Simulation summary

- LuOCl (#129): optB86b-vdW density 7.86 g/cm³, energy above competing phases 49 meV/atom